Calculated properties

We ran r²SCAN+rVV10 on Pd₃I₂O₁₂ (C2, No. 5) and found that its net moment per formula unit is 0.00 μB.
When calcium hexaaluminate (P6₃/mmc, No. 194) is calculated with DFT (r2SCAN), the total spin moment per formula unit is 0.00 μB.
When In₂MoHf₅ (I4/mmm, No. 139) is calculated with DFT (r2SCAN), the magnetic moment is 0.00 μB/formula unit.
We ran DFT (r2SCAN) on Ga₂Co₅Mn (P4/mmm, No. 123) and found that its magnetic moment is 10.23 μB/formula unit.
When NbHf₂TiO₈ (Cmm2, No. 35) is calculated with DFT-PBEsol (remark: another spin order may be lower), the total magnetic moment is 0.96 μB/formula unit.
When Pb₂Pd (I4/mcm, No. 140) is calculated with DFT-PBEsol, the net moment per formula unit is 0.00 μB.
When VFeF₆ (Imma, No. 74) is calculated with r²SCAN+U, the magnetic moment is 0.00 μB per formula unit.
When BiHgSb (Cm, No. 8) is calculated with r²SCAN+rVV10, the magnetic moment is 0.00 μB/formula unit.
When Fe₄ZnCoO₈ (F4̄3m, No. 216) is calculated with DFT (r2SCAN), the net moment is 16.97 μB/formula unit.
We ran r²SCAN+U on β-Li2TiO3 (C2/c) and found that its magnetic moment per formula unit is 0.00 μB.
We ran DFT (r2SCAN) on K2HgSnTe4 (I-42m) and found that its total magnetic moment is 0.00 μB/formula unit.
When FeCsF₆ (R3̄, No. 148) is calculated with DFT (r2SCAN) (remark: other calculations of this phase find no net moment), the magnetic moment is 3.00 μB per formula unit.
When TiMn₃MgO₈ (C2/m, No. 12) is calculated with r²SCAN+U, the total magnetic moment is 0.00 μB per formula unit.
When Nb₆Zr₃Ge₂C₇ (R3̄m, No. 166) is calculated with DFT (r2SCAN), the total magnetic moment per formula unit is 0.00 μB.
When RbKCo2O4 (P-1) is calculated with DFT (r2SCAN), the net magnetisation per formula unit is 0.00 Bohr magnetons.
When CsCl-type cobalt monosilicide (Pm3̄m, No. 221) is calculated with DFT-PBE, the total spin moment per formula unit is 0.57 μB.
When Nb₂FeMnLaCa₂SrO₁₂ (Cc, No. 9) is calculated with r²SCANh, the net magnetic moment is 0.00 μB/formula unit.
When Ca2ScNbO6 (R3) is calculated with DFT (r2SCAN), the magnetic moment per formula unit is 0.00 μB.
We ran DFT (r2SCAN) on Sc₄GdKS₆ (P3̄m1, No. 164) and found that its total magnetic moment is 0.00 μB/formula unit.
When FeGe2 (I4/mcm) is calculated with DFT-PBEsol, the total spin moment is 0.00 μB/formula unit.
We ran DFT (r2SCAN) on GdTaPt6 (Fm-3m) (remark: the magnetic order is undecided) and found that its magnetic moment per formula unit is 7.0 μB.
When Mg4MnSTe4 (I-4) is calculated with mBEEF (remark: other calculations of this phase find no net moment), the magnetic moment is 5.0 μB/formula unit.
We ran r²SCAN+rVV10 on Ga3GeTe2 (R3m) and found that its total magnetic moment is 0.00 μB/formula unit.
When Mn₄NaKO₈ (Pmmn, No. 59) is calculated with PBE+U (remark: another spin order may be lower), the net moment per formula unit is 14.0 μB.
We ran PBE+U on VBiMnO₅ (P1̄, No. 2) (remark: other calculations of this phase find no net moment) and found that its total magnetic moment is 5.00 μB per formula unit.
When In₃La₂Ba (P4/mmm, No. 123) is calculated with DFT-PBE, the magnetic moment per formula unit is 0.00 μB.
We ran WC on cubic LaFeO3 (Pm-3m) (remark: another spin order may be lower) and found that its total magnetic moment is 2.87 μB per formula unit.
We ran DFT (r2SCAN) on BaPdRuO6 (P312) and found that its total magnetic moment is 2.00 μB per formula unit.
When Ta2CuC (R-3m) is calculated with DFT (r2SCAN), the total magnetic moment per formula unit is 0.00 μB.
We ran r²SCAN+rVV10 on Mg3W2Mo2N8H2 (P-3m1) and found that its net magnetisation per formula unit is 0.00 Bohr magnetons.
When MoTiZr (I4mm, No. 107) is calculated with DFT (r2SCAN) (remark: the magnetic order is undecided), the magnetic moment is 0.7 μB per formula unit.
We ran r²SCAN+U on Co₂AgLiF₈ (Cmmm, No. 65) and found that its magnetic moment is 0.00 μB per formula unit.